DFT results

Task: estimate the HSE06 result for CaLaTi2O6 (space group Pc).
Answer: largest magnitude of the magnetisation integrated over one Ti-centred atomic sphere 0.61 μ_B

Q: What does HSE06 give for BaRuO3 (space group P3m1)?
A: The largest magnitude of the magnetisation integrated over one Ru-centred atomic sphere is 0.82 μ_B and the largest magnitude of the magnetisation integrated over one O-centred atomic sphere is 0.11 μ_B.

Q: What does HSE06 give for Mo₃SCl₇ (space group P3m1, No. 156)?
A: The largest magnitude of the magnetisation integrated over one Mo-centred atomic sphere is 2.06 μ_B.

Q: What does HSE06 give for Ba2Cu(AsO4)2 (space group C2/m)?
A: The largest magnitude of the magnetisation integrated over one Cu-centred atomic sphere is 0.75 μ_B.